First-principles data

Formula  Space group  Case  Functional  Result
Co1 Pt2  I4_1/amd, no. 141  (110) face, 5.4 Å thick film  PBEsol  work function 5.17 eV
Mo2 Nb1 Ta8  C2/m, no. 12  -  r2SCAN  mean Bader basin volume V_Bader of Ta 17.4 Å3; mean Bader basin volume V_Bader of Nb 16.7 Å3; mean Bader basin volume V_Bader of Mo 18.3 Å3
Ba1 Mo1 N2 O1  C222_1, no. 20  -  r2SCAN shifted to the HSE06 gap  index of refraction along a at a wavelength of 589 nm 2.93; refractive index for 589 nm light polarised parallel to the b-axis 3.63; refractive index at 589 nm for light polarized along c 3.10
Ba1 In2 La1  P4/mmm, no. 123  -  r2SCAN  incompressibility 35 GPa